formula; space group; case; theory; remark; result
GaZr2AsS2; #115; (001)-oriented surface; r²SCAN; -; γ_surf 0.5 J/m²
PbBrF; P4/nmm; -; HSE; -; computed lowest direct bandgap 3.59 eV
BaAu2GeSeS3; #1; -; HSE06 + spin-orbit coupling; -; intrinsic Seebeck coefficient at 900 K -138 uV/K
InAl4NAs4; #44; -; GGA-PBEsol; -; mean atomic volume 21 Å3/atom
OsSb2O7; #65; -; r²SCAN+rVV10; -; formation enthalpy -1.2 eV atom⁻¹
Sr6Cr9O2S22; #148; for T = 300 K; r²SCAN; "metallic, and in good metals electrons carry most of the heat; the lattice part leaves out scattering by electrons, so may be too high"; "lattice thermal conductivity κL in the a direction 1.1 W/m·K; lattice thermal conductivity κl in the b direction 1.1 W/m·K; LTC along the c-axis 0.93 W/m·K"
ZnGaOx glass (Zn:Ga = 64:36); -; -; r²SCAN+rVV10; a learned potential made the glass; "Cahill-Pohl minimum thermal conductivity at room temperature 0.98 W/m·K; high-T Cahill-Watson-Pohl minimum thermal conductivity 1.1 W/m·K; vL 5.21 km s⁻¹; shear sound velocity 2.61 km s⁻¹"
CaNi4Ge; #65; -; r²SCAN; -; incompressibility 140 GPa